DFT results

r²SCAN predicts that TaSiSb in P4/nmm has a net magnetic moment of 0.00 μB/formula unit.
r²SCAN predicts that NaMgPdH₆ in F-43m has a total spin moment per formula unit of 0.00 μB.
r²SCAN gives FeF₂ in C2/m a M_tot of 0.00 μB per formula unit.
r²SCAN predicts that Ba₂UMnS₆ in Fm-3m (remark: another spin order may be lower) has a magnetic moment of 5.0 μB per formula unit.
r²SCAN gives double perovskite Ba₂CdTeO₆ a total magnetic moment of 0.00 μB/formula unit.
TM predicts that Ru₂Mn in P-3m1 (remark: not the ground state) has a magnetic moment of 3.00 μB per formula unit.
r²SCAN+D4 predicts that Li₂Bi₄Te in R-3m has a total spin moment per formula unit of 0.00 μB.
r²SCAN+rVV10 predicts that LiNb₂S₄ in Pnnm has a magnetic moment of 0.00 μB per formula unit.
r²SCAN+rVV10 predicts that bowieite (Rh₂S₃) has a net moment per formula unit of 0.00 μB.
r²SCAN+rVV10 gives Zr₈Si₇Te₉ in P-4m2 a net magnetic moment of 0.00 μB per formula unit.
r²SCAN gives TiMo2Mn2Ru4Zn2Sb in I4/mmm a magnetic moment per formula unit of 0.00 μB.
r²SCAN gives HfMnFe in Imma a magnetic moment of 3.36 μB per formula unit.
r²SCAN predicts that Ca₂Cu₂Si in C2/c has a total spin moment of 0.00 μB/formula unit.
r²SCAN predicts that WRu in P4/mmm has a magnetic moment of 0.00 μB/formula unit.
PBEsol gives PbRuO2S in P4/mmm (remark: doubtful) a total magnetic moment of 0.00 μB/formula unit.
r²SCAN gives ZnSnSb2 in R32 a M_tot of 0.00 μB per formula unit.